Simulation summary

Calculations on RbAsBr₄ (C2) with r2SCAN meta-GGA yield a cell volume (Z = 2) of 460.9 Å³ and a volume per atom of 38.41 Å³. Calculations on TlHgF3 (Pm-3m) with GGA-PBEsol (remark: doubtful: two programs disagree under PBEsol) yield a cell volume of 92.50 Å³ and a number of formula units Z of 1.